Computed values

In₈Sn₃ (C2/m, monoclinic) was studied in r²SCAN, where its unit cell volume equals 585.5 Å³ and its number of formula units Z equals 2.

Sb₂FeGaO₆ (R3, rhombohedral) was studied in GGA-PBEsol, where its volume of the conventional unit cell (hexagonal axes, 30 atoms) equals 373.4 Å³.

MgSiS3 (C2/c) was studied in GGA-PBEsol, where its cell volume V equals 789.0 Å³, its number of formula units Z equals 8 and its volume per atom equals 19.73 Å³.

Within PET-OMat-S (machine-learned potential), Hf₄GaGeB₂ (Amm2, orthorhombic) is found to have a unit cell volume (16 atoms) of 278.1 Å³ and a volume per atom of 17.38 Å³.

Ti2PS2 (R-3m) was studied in r²SCAN+D3(BJ), where its cell volume (hexagonal axes) equals 262.7 Å³, its number of formula units Z equals 3 and its volume per atom equals 17.52 Å³.

V₄SiSe₄S₄ (F-43m, cubic) was studied in r²SCAN+rVV10, where its unit cell volume equals 1002 Å³, its number of atoms in the cell equals 52 and its volume per atom equals 19.27 Å³.

KO₃Cl phase II was studied in r²SCAN, where its cell volume (hexagonal axes) equals 242.9 Å³ and its number of formula units Z equals 3.

BaAg₂MnO₄ (I222, orthorhombic) was studied in GGA-PBEsol, where its cell volume V equals 233.8 Å³ and its number of atoms in the cell equals 16.

Ce₄N₂Te₃ (C2/m, monoclinic) was studied in r²SCAN+rVV10, where its unit cell volume equals 488.5 Å³, its number of atoms in the cell equals 18 and its volume per atom equals 27.14 Å³.

Within HSE, Fe₄CoMn₃ (P4/mmm, tetragonal) (remark: doubtful) is found to have a volume of the unit cell (8 atoms) of 111.4 Å³ and a volume per atom of 13.92 Å³.

Y₂Pt₂Sn (P4/mbm, tetragonal) was studied in GGA-PBE, where its unit cell volume (10 atoms) equals 223.0 Å³ and its volume per atom equals 22.30 Å³.

CaPt₃Si (I4mm, tetragonal) was studied in LDA, where its unit cell volume (10 atoms) equals 171.8 Å³.

Within SevenNet-l3i5 (machine-learned potential), Zr₃Rh₂PdAl₂In (Amm2, orthorhombic) (remark: doubtful: it relaxed to a cell whose proportions differ from the given one's by over 8%) is found to have a unit cell volume of 336.5 Å³ and a number of formula units Z of 2.

Within r²SCAN, Sc₆Au₅In (Immm, orthorhombic) is found to have a conventional cell volume of 476.2 Å³ and a number of atoms in the cell of 24.

YMgI₅ (P2/m, monoclinic) was studied in r²SCAN+rVV10, where its volume of the conventional unit cell equals 1107 Å³ and its number of formula units Z equals 4.

Within r²SCAN, Nb₂CS MAX phase (P6₃/mmc, hexagonal) is found to have a unit cell volume of 110.5 Å³ and a number of formula units Z of 2.

LaAuN (P4/nmm, tetragonal) was studied in r²SCAN, where its unit-cell volume equals 110.1 Å³ and its number of formula units Z equals 2.

Ba₂PdCuSn₄ (Amm2, orthorhombic) was studied in r²SCAN, where its unit-cell volume (Z = 2) equals 443.7 Å³.

delafossite PrCuO₂ was studied in r²SCAN, where its cell volume V (hexagonal axes) equals 211.6 Å³ and its number of atoms in the cell equals 12.

BaZrPd2Sb2 (P-3m1) was studied in LDA, where its conventional cell volume (Z = 1) equals 141.8 Å³.

Within PET-OMat-S (machine-learned potential), BaCo₂AsPO₈ (R3, rhombohedral) is found to have a cell volume (hexagonal axes, Z = 3) of 515.8 Å³.

indium monoantimonide-I was studied in LDA, where its volume of the unit cell equals 267.5 Å³ and its number of atoms in the cell equals 8.

cementite (triiron carbide) was studied in GGA-PBE, where its unit-cell volume (Z = 4) equals 151.2 Å³.

Sc₂AlGa (Amm2, orthorhombic) was studied in r²SCAN+D3(BJ)-ATM, where its unit cell volume (8 atoms) equals 156.7 Å³.

K4Ca2Sb2Te (I4/mmm) was studied in r²SCAN+rVV10, where its volume of the unit cell (Z = 2) equals 735.5 Å³ and its volume per atom equals 40.86 Å³.

Within r²SCAN, InTiO (P4/nmm, tetragonal) is found to have a unit cell volume (6 atoms) of 96.42 Å³.

PtCu₃Al₃ (R3m, rhombohedral) was studied in HSE, where its unit cell volume (hexagonal axes) equals 293.0 Å³, its number of formula units Z equals 3 and its volume per atom equals 13.95 Å³.

Within r²SCAN, YMg (Fd-3m, cubic) is found to have a unit cell volume (16 atoms) of 447.7 Å³.

Within SevenNet-l3i5 (machine-learned potential), PtCo₂CuRuAl₅ (Cm, monoclinic) is found to have a unit cell volume of 282.6 Å³ and a number of formula units Z of 2.

Within HSEsol, Na₂ZnSn₂S₆ (Fdd2, orthorhombic) is found to have a unit-cell volume of 2209 Å³ and a number of atoms in the cell of 88.

Zr3TiN2 (Amm2) was studied in GGA-PBE, where its unit-cell volume equals 182.2 Å³ and its number of atoms in the cell equals 12.

ZnMnTeO₆ (P4₂nm, tetragonal) was studied in r²SCAN+U, where its conventional cell volume equals 187.6 Å³ and its number of formula units Z equals 2.